Simulation summary

formula & functional & result \\
\hline
vertical MgI$_{2}$/MgAl$_{2}$S$_{4}$ heterostructure of monolayers & HSE06 with r2SCAN's spin-orbit shift & calculated band gap E$_{g}$ of MgAl$_{2}$S$_{4}$ 3.02 eV; calculated band gap E$_{g}$ of MgI$_{2}$ 4.25 eV \\
vertical WTe$_{2}$/PtTeSe heterostructure of monolayers & HSE06 with r2SCAN's spin-orbit shift & calculated band gap E$_{g}$ of PtTeSe 1.131 eV; calculated band gap E$_{g}$ of WTe$_{2}$ 1.139 eV \\
vertical SnSe$_{2}$/TiNBr heterostructure of monolayers & HSE06 with r2SCAN's spin-orbit shift & calculated band gap E$_{g}$ of TiNBr 1.60 eV; calculated band gap E$_{g}$ of SnSe$_{2}$ 1.45 eV \\
vertical PtSe$_{2}$/BiOI heterostructure of monolayers & HSE06 with r2SCAN's spin-orbit shift & calculated band gap E$_{g}$ of BiOI 2.01 eV; calculated band gap E$_{g}$ of PtSe$_{2}$ 1.74 eV \\
vertical PtSSe/MgPSe$_{3}$ heterostructure of monolayers & HSE06 with r2SCAN's spin-orbit shift & calculated band gap E$_{g}$ of MgPSe$_{3}$ 3.039 eV; calculated band gap E$_{g}$ of PtSSe 2.111 eV \\
vertical W$_{0.25}$Mo$_{0.75}$Te$_{2}$/PtSe$_{2}$ heterostructure of monolayers & HSE06 with r2SCAN's spin-orbit shift & calculated band gap E$_{g}$ of PtSe$_{2}$ 1.74 eV; calculated band gap E$_{g}$ of W0.25Mo0.75Te2 1.33 eV \\
vertical CaI$_{2}$/W$_{0.5}$Mo$_{0.5}$Te$_{2}$ heterostructure of monolayers & HSE06 with r2SCAN's spin-orbit shift & calculated band gap E$_{g}$ of W0.5Mo0.5Te2 1.29 eV; calculated band gap E$_{g}$ of CaI$_{2}$ 4.65 eV \\